Calculated properties

According to PBEsol+DMFT at 600 K with a fixed double counting, cubic HfTi₇ in No. 225 (double counting: fixed, bands: pbesol, kelvin: 600) has a magnetic-ion contribution to the states at the poorer edge of the DMFT gap (0 if there is no gap or a wide band sets it) of 0.00 % and an electronic heat capacity coefficient by DMFT of 40.8 mJ/(mol K²).

According to r²SCAN, rhombohedral Sc₂Mg₂Ni₃ in No. 166 has a distance to the convex hull of 63 meV atom⁻¹, a cohesive energy of 3.92 eV per atom, an electronic density of states at the Fermi level N(EF) of 0.57 per eV per atom, an unrenormalised electronic heat capacity coefficient of 9.31 mJ/(mol K²) and a density of 4.53 g/cm^3.

At the r²SCAN level, trigonal Li₂Ac₃OsO₉ in No. 164 shows a distance to the convex hull of 47 meV atom⁻¹, a cohesive energy of 5.77 eV per atom, an electronic density of states at the Fermi level N(EF) of 0.29 per eV per atom, an unrenormalised electronic heat capacity coefficient of 10.2 mJ/(mol K²), a density of 9.06 g/cm^3 and a spin-orbit-corrected formation energy per atom of -2.608 eV per atom.

At the r²SCAN level, orthorhombic LuSn₂ in No. 63 shows a heat capacity at 50 K and constant volume of 39.9 J/(mol K), a heat capacity at 100 K and constant volume of 62.4 J/(mol K), a heat capacity at 200 K and constant volume of 71.4 J/(mol K), a heat capacity at 298 K and constant volume of 73.2 J/(mol K), a heat capacity at 600 K and constant volume of 74.4 J/(mol K) and a heat capacity at 1000 K and constant volume of 74.7 J/(mol K).

According to r²SCAN, amorphous Co82B12Si6 (remark: a learned potential made the glass) has a phonon entropy at 300 K of 3.22 k_B per atom and a zero-point energy per atom of 44.4 meV atom⁻¹.

At the r²SCAN level, tetragonal La₂InGa₂ in No. 127 shows a distance to the convex hull of 42 meV atom⁻¹, a cohesive energy of 3.90 eV per atom, an electronic density of states at the Fermi level N(EF) of 0.70 per eV per atom, an unrenormalised electronic heat capacity coefficient of 8.25 mJ/(mol K²) and a density of 6.66 g/cm^3.

According to r²SCAN, monoclinic RbRa₄O₅ in No. 12 has a distance to the convex hull of 31 meV atom⁻¹, a cohesive energy of 4.30 eV per atom, an electronic density of states at the Fermi level N(EF) of 0.37 per eV per atom, an unrenormalised electronic heat capacity coefficient of 8.8 mJ/(mol K²), a density of 7.65 g/cm^3 and a spin-orbit-corrected formation energy per atom of -2.228 eV per atom.

According to r2SCAN+rVV10, non-crystalline Al₀.₃₈B₀.₃₇Si₀.₂₅O₁.₆₃ (remark: a learned potential made the glass) has a phonon entropy at 300 K of 1.64 k_B per atom and a zero-point energy per atom of 108 meV atom⁻¹.

According to r2SCAN+rVV10, monoclinic LaEuBr₄ in No. 15 has a distance to the convex hull of 0.0 meV atom⁻¹, a cohesive energy of 4.30 eV per atom, an electronic density of states at the Fermi level N(EF) of 0.13 per eV per atom, an unrenormalised electronic heat capacity coefficient of 1.80 mJ/(mol K²) and a density of 5.44 g/cm^3.

According to PBEsol+DMFT, A15 Mo₃Al in No. 223 has a Sommerfeld coefficient γ of 4.456 mJ/(mol K²).

According to r²SCAN, orthorhombic Mg₂Rh₃In in No. 65 has a distance to the convex hull of 9 meV atom⁻¹, a cohesive energy of 4.24 eV per atom, an electronic density of states at the Fermi level N(EF) of 0.38 per eV per atom, an unrenormalised electronic heat capacity coefficient of 5.34 mJ/(mol K²) and a density of 8.52 g/cm^3.

According to PET-MAD, harmonic, on a structure that the potential relaxed and DFT didn't, orthorhombic PtIn₂GeS₅ in No. 63 has a MLIP ratio of the top to the bottom of the first phonon gap (1 if gapless) of 1, a MLIP zero-point energy E_ZPE of 37.6 meV atom⁻¹ and a vibrational entropy at 298 K by a learned potential of 273.6 J/(mol K).

According to r²SCAN, tetragonal ScFe₂Ge₂ in No. 139 has a distance to the convex hull of 20 meV atom⁻¹, a cohesive energy of 4.61 eV per atom, an electronic density of states at the Fermi level N(EF) of 0.37 per eV per atom, an unrenormalised electronic heat capacity coefficient of 4.30 mJ/(mol K²) and a density of 6.46 g/cm^3.

According to PBEsol+DMFT, cubic TiAgCu₄ in No. 216 has a Sommerfeld coefficient γ of 15.186 mJ/(mol K²).

At the r²SCAN level, orthorhombic MgPt₃Cu₂ in No. 65 shows a distance to the convex hull of 30 meV atom⁻¹, a cohesive energy of 4.85 eV per atom, an electronic density of states at the Fermi level N(EF) of 0.40 per eV per atom, an unrenormalised electronic heat capacity coefficient of 5.70 mJ/(mol K²), a density of 14.47 g/cm^3 and a spin-orbit-corrected formation energy per atom of -0.400 eV per atom.

According to r2SCAN+U, KVOF3 in Pnma has a heat capacity at 50 K and constant volume of 28.2 J/(mol K), a heat capacity at 100 K and constant volume of 66.0 J/(mol K), a heat capacity at 200 K and constant volume of 106.2 J/(mol K), a heat capacity at 298 K and constant volume of 123.0 J/(mol K), a heat capacity at 600 K and constant volume of 141.0 J/(mol K) and a heat capacity at 1000 K and constant volume of 146.4 J/(mol K).

At the PBEsol+DMFT level, trigonal ZrTiNbN₃ in No. 156 shows a Sommerfeld coefficient γ of 6.120 mJ/(mol K²).

According to PBEsol+DMFT, trigonal CoAl₅ in No. 164 has a Sommerfeld coefficient γ of 13.572 mJ/(mol K²).

At the r²SCAN level, orthorhombic Sc₂GeAs in No. 63 shows a distance to the convex hull of 12 meV atom⁻¹, a cohesive energy of 4.93 eV per atom, an electronic density of states at the Fermi level N(EF) of 0.32 per eV per atom, an unrenormalised electronic heat capacity coefficient of 3.04 mJ/(mol K²) and a density of 4.95 g/cm^3.

According to r2SCAN+rVV10, orthorhombic BaCaCdSb₂ in No. 36 has a heat capacity at 50 K and constant volume of 63.5 J/(mol K), a heat capacity at 100 K and constant volume of 101.0 J/(mol K), a heat capacity at 200 K and constant volume of 118.0 J/(mol K), a heat capacity at 298 K and constant volume of 121.5 J/(mol K), a heat capacity at 600 K and constant volume of 124.0 J/(mol K) and a heat capacity at 1000 K and constant volume of 124.5 J/(mol K).

At the r²SCAN level, rhombohedral Hf₂WAl₃ in No. 166 shows a distance to the convex hull of 23 meV atom⁻¹, a cohesive energy of 5.65 eV per atom, an electronic density of states at the Fermi level N(EF) of 0.56 per eV per atom, an unrenormalised electronic heat capacity coefficient of 7.92 mJ/(mol K²), a density of 9.88 g/cm^3 and a spin-orbit-corrected formation energy per atom of -0.404 eV per atom.

According to r²SCAN, hexagonal Sc₄InN₃ in No. 194 has a distance to the convex hull of 0.0 meV atom⁻¹, a cohesive energy of 5.89 eV per atom, an electronic density of states at the Fermi level N(EF) of 0.24 per eV per atom, an unrenormalised electronic heat capacity coefficient of 4.48 mJ/(mol K²) and a density of 4.93 g/cm^3.

At the r²SCAN level, orthorhombic Mn₅ON₄ in No. 71 shows a distance to the convex hull of 25 meV atom⁻¹, a cohesive energy of 4.64 eV per atom, an electronic density of states at the Fermi level N(EF) of 0.32 per eV per atom, an unrenormalised electronic heat capacity coefficient of 7.5 mJ/(mol K²) and a density of 6.07 g/cm^3.

According to r²SCAN, rhombohedral Au₅Zn₅Al₂ in No. 166 has a distance to the convex hull of 84 meV atom⁻¹, a cohesive energy of 2.85 eV per atom, an electronic density of states at the Fermi level N(EF) of 0.23 per eV per atom, an unrenormalised electronic heat capacity coefficient of 6.5 mJ/(mol K²), a density of 11.48 g/cm^3 and a spin-orbit-corrected formation energy per atom of -0.231 eV per atom.

According to r²SCAN, InGaAl2N4 in Cm has a minimum optical phonon frequency ω_min at the Γ point (imaginary modes negative) of 127.6 cm⁻¹, a linear CTE α_avg (300 K) of 3.255 ×10⁻⁶ K⁻¹, a Grüneisen parameter at 300 K of 0.767, a molar heat capacity at constant pressure and 300 K of 135.84 J/(mol K) and a 298.15 K entropy of 117.52 J/(mol K).

According to r²SCAN, NbIrAl2 in P4/mmm has a distance to the convex hull of 70 meV atom⁻¹, a cohesive energy of 5.90 eV per atom, an electronic density of states at the Fermi level N(EF) of 0.26 per eV per atom, an unrenormalised electronic heat capacity coefficient of 2.44 mJ/(mol K²), a density of 9.37 g/cm^3 and a spin-orbit-corrected formation energy per atom of -0.701 eV per atom.

At the r²SCAN level, monoclinic Cs₂S₂O₈ in No. 14 shows a heat capacity at 50 K and constant volume of 88 J/(mol K), a heat capacity at 100 K and constant volume of 127 J/(mol K), a heat capacity at 200 K and constant volume of 173 J/(mol K), a heat capacity at 298 K and constant volume of 206 J/(mol K), a heat capacity at 600 K and constant volume of 259 J/(mol K) and a heat capacity at 1000 K and constant volume of 282 J/(mol K).

At the r²SCAN level, tetragonal Ni₁₂Al₃As in No. 123 shows a distance to the convex hull of 13 meV atom⁻¹, a cohesive energy of 4.70 eV per atom, an electronic density of states at the Fermi level N(EF) of 0.50 per eV per atom, an unrenormalised electronic heat capacity coefficient of 19.0 mJ/(mol K²) and a density of 8.11 g/cm^3.

At the r2SCAN+U level, orthorhombic Ca₂MnGaO₅ in No. 62 shows a distance to the convex hull of 0.0 meV atom⁻¹, an electronic density of states at the Fermi level N(EF) of 0.06 per eV per atom, an unrenormalised electronic heat capacity coefficient of 1.17 mJ/(mol K²) and a density of 4.28 g/cm^3.

According to PBEsol+DMFT, trigonal TiRe₂S₄Se₂ in No. 156 has a Sommerfeld coefficient γ of 12.834 mJ/(mol K²).

According to r²SCAN, tetragonal Y₁₁Si₁₀ in No. 139 has a distance to the convex hull of 43 meV atom⁻¹, a cohesive energy of 5.22 eV per atom, an electronic density of states at the Fermi level N(EF) of 0.52 per eV per atom, an unrenormalised electronic heat capacity coefficient of 25.8 mJ/(mol K²) and a density of 4.39 g/cm^3.

According to PBEsol+DMFT, tetragonal CdVO₃ in No. 140 has a Sommerfeld coefficient γ of 10.710 mJ/(mol K²).